Computed values

crystal & space group & functional & result \\
\hline
manganese(II) arsenate & I-4 & r²SCAN+U & unit cell volume (78 atoms) 964.9 Å³ \\
SiTc$_3$ & P4$_2$/n & PBEsol & unit cell volume 437.8 Å³; number of atoms in the cell 32; volume per atom 13.68 Å³ \\
Ca3Pd8Cu & R3m & r2SCAN & unit cell volume (hexagonal axes) 650.9 Å³; number of formula units Z 3; volume per atom 18.08 Å³ \\
Mn$_5$Ru$_3$ & Pmmm & r2SCAN & unit cell volume (8 atoms) 109.2 Å³; volume per atom 13.65 Å³ \\
magnesium orthostannate & P-3m1 & PBEsol & unit cell volume (Z = 2) 168.8 Å³; volume per atom 12.06 Å³ \\
BaCaS$_2$ & R-3m & LAK & unit cell volume (hexagonal axes) 341.6 Å³; number of formula units Z 3 \\
Al$_3$Ga$_2$N$_5$ & I4/mmm & PBEsol & unit cell volume 175.0 Å³; number of formula units Z 2 \\
antiperovskite GeOSr$_3$ & Pnma & r2SCAN & unit cell volume (20 atoms) 515.6 Å³ \\
trifluorosilane & Cmc2$_1$ & rVV10 & unit cell volume (Z = 4) 282.5 Å³ \\
CoCu$_4$Ni$_2$Pt & P4/mmm & PBE & unit cell volume 96.84 Å³; number of atoms in the cell 8 \\
Y6AlGaN2 & Fm-3m & PET-OMat-S (machine-learned potential) & unit cell volume 863.9 Å³; number of atoms in the cell 40 \\
Be$_4$BiN$_4$Na & I422 & r2SCAN & unit cell volume (20 atoms) 216.2 Å³ \\
scandium aluminate & I4/mcm & PBE & unit cell volume (20 atoms) 192.4 Å³ \\
AlBCr & Cmcm & r2SCAN & unit cell volume (12 atoms) 121.4 Å³ \\
In₂NiNd & Cmcm, orthorhombic & r2SCAN & unit cell volume 347.7 Å³; number of formula units Z 4 \\
AgSbSr & P6$_3$/mmc & r2SCAN & unit cell volume 171.8 Å³; number of formula units Z 2; volume per atom 28.64 Å³ \\
AsS$_6$Sb$_3$ & Pmc2$_1$ & vdW-DF2 & unit cell volume (20 atoms) 553.9 Å³ \\
chalcopyrite copper aluminum ditelluride & - & PBEsol & unit cell volume (Z = 4) 433.0 Å³ \\
La2TiN2S2 & I4/mmm & HSE06 & unit cell volume 243.1 Å³; number of atoms in the cell 14; volume per atom 17.36 Å³ \\
K$_5$Na$_3$S$_4$ & I-42m & r2SCAN & unit cell volume 709.2 Å³; number of formula units Z 2; volume per atom 29.55 Å³ \\
In$_3$NiO$_6$ & P-3 & r²SCAN+U & unit cell volume (60 atoms) 715.2 Å³ \\
BaBr$_2$O$_3$ & Pnma & r2SCAN & unit cell volume (24 atoms) 494.4 Å³ \\
Be$_2$N$_2$Zr & P-3m1 & r²SCAN+rVV10 & unit cell volume (5 atoms) 42.45 Å³; volume per atom 8.490 Å³ \\
CoCu$_3$Ti$_4$ & Pmm2 & PET-OMat-S (machine-learned potential) & unit cell volume (Z = 1) 113.6 Å³ \\